DFT results

ZnSiF6 (R-3)
functional: HSE06+D3
unit cell volume (hexagonal axes, Z = 3): 267.4 Å³

BeZn2STe2 (P6_3mc)
functional: DFT (LDA)
unit cell volume (Z = 2): 268.8 Å³

YNbO4 (Cmcm)
functional: MACE-MPA-0 (machine-learned potential)
unit cell volume (24 atoms): 407.5 Å³

InGaF4 (C2/c)
functional: DFT (r2SCAN)
unit cell volume: 341.5 Å³
number of formula units Z: 4

FeB-type ZrSi
functional: r²SCAN+D4
unit cell volume (8 atoms): 140.4 Å³

BaY2NiO5 (Immm)
functional: r²SCAN+U+rVV10
unit cell volume: 244.1 Å³
number of formula units Z: 2
volume per atom: 13.56 Å³

Ca8Ni15O21(BO5)(O2)7 (P1)
functional: r²SCAN+U
unit cell volume: 816.0 Å³
number of atoms in the cell: 64

GeO2 (Pna2_1)
functional: DFT (r2SCAN)
unit cell volume (Z = 4): 185.0 Å³

NbS2Cl2 (C2/m)
functional: DFT-PBE
unit cell volume: 537.4 Å³
number of atoms in the cell: 20
volume per atom: 26.87 Å³

Ag2Al2S3Te (C2)
functional: PET-MAD-S 1.6 (machine-learned potential)
unit cell volume: 373.4 Å³
number of formula units Z: 2

Zn2PdIrS5 (C2)
functional: r²SCAN+rVV10
unit cell volume (144 atoms): 2604 Å³

Ba2Co3IrAs4 (C222)
functional: DFT (r2SCAN)
unit cell volume: 402.6 Å³
number of formula units Z: 2
volume per atom: 20.13 Å³

LiNb2O5 (Cc)
functional: DFT (r2SCAN)
unit cell volume: 369.9 Å³
number of formula units Z: 4
volume per atom: 11.56 Å³

L12 NbCo3
functional: MACE-MPA-0 (machine-learned potential)
unit cell volume (Z = 1): 48.65 Å³

Co2PtAl3 (P4/mmm)
functional: HSE12
unit cell volume (Z = 1): 72.54 Å³
volume per atom: 12.09 Å³

V2Mn3Ga (P-3m1)
functional: DFT (r2SCAN)
unit cell volume: 81.12 Å³
number of atoms in the cell: 6

Zn3SeS2 (Cc)
functional: DFT (r2SCAN)
unit cell volume: 493.6 Å³
number of atoms in the cell: 24
volume per atom: 20.57 Å³

RhCo3 (P-6m2)
functional: SCAN
unit cell volume: 46.10 Å³
number of formula units Z: 1
volume per atom: 11.53 Å³

BaSnBi2 (Cmcm)
functional: MACE-MPA-0 (machine-learned potential)
unit cell volume (16 atoms): 576.1 Å³

Cd2HgSTe2 (Imm2)
functional: hybrid DFT (HSE06)
unit cell volume: 383.1 Å³
number of formula units Z: 2

La3In2 (Immm)
functional: PET-OMAD-S (machine-learned potential)
unit cell volume (10 atoms): 301.9 Å³

Hf2TaW2N5 (P3m1)
functional: MACE-MPA-0 (machine-learned potential)
unit cell volume: 109.1 Å³
number of atoms in the cell: 10
volume per atom: 10.91 Å³

Hg3SSe2 (P3m1)
functional: r²SCAN-L
unit cell volume: 350.9 Å³
number of atoms in the cell: 12

ZnCdHg4Se2Te4 (C2)
functional: PET-OMAD-S (machine-learned potential)
remark: doubtful: it relaxed to a cell whose proportions differ from the given one's by over 8%
unit cell volume: 671.0 Å³
number of atoms in the cell: 24